Simulation summary

TaNbP2 (P3m1)
functional: MACE-MPA-0 (machine-learned potential)
cell volume V (12 atoms): 189.2 Å³

Co4 Ir1 Ru1 (No. 12)
functional: PBEsol
cell volume V (12 atoms): 151.9 Å³
volume per atom: 12.66 Å³